Simulation summary

r2SCAN+rVV10 run on Tl2SiS3 (C2/m, no. 12) finished: unit cell volume (Z = 4) = 624.5 Å³, volume per atom = 26.02 Å³
MACE-MPA-0 (machine-learned potential) run on AgIn4 (I4/mmm, no. 139) finished: unit cell volume (Z = 2) = 248.8 Å³
GFN1-xTB (tight binding) run on fluorite-type nickel disilicide finished: unit cell volume = 179.7 Å³, number of formula units Z = 4
r2SCAN run on zinc rhodium oxide spinel finished: unit cell volume (Z = 8) = 618.8 Å³
r2SCAN run on Mn2FeH6 (Fm-3m, no. 225) finished: unit cell volume (36 atoms) = 245.5 Å³
PBEsol run on Ni31Ge5Si7 (P321, no. 150) finished: unit cell volume = 468.3 Å³, number of formula units Z = 1
r2SCAN+rVV10 run on Rb3BiBr6 (P42/m) finished: unit cell volume (Z = 2) = 708.6 Å³
HSE06 run on molybdenum (Fd-3m, no. 227) finished: unit cell volume (24 atoms) = 383.0 Å³
PET-OMAD-S (machine-learned potential) run on PbCdSe2 (R-3m, no. 166) finished: unit cell volume (hexagonal axes) = 302.2 Å³, number of atoms in the cell = 12, volume per atom = 25.18 Å³
PET-OMat-S (machine-learned potential) run on barium metaplumbate (P6_3/mmc, no. 194) finished: unit cell volume (10 atoms) = 183.7 Å³
PBEsol run on zinc-blende beryllium selenide finished: unit cell volume (8 atoms) = 135.4 Å³
PBE run on HfNbTa6Si8 (Amm2, no. 38) finished: unit cell volume = 521.9 Å³, number of formula units Z = 2, volume per atom = 16.31 Å³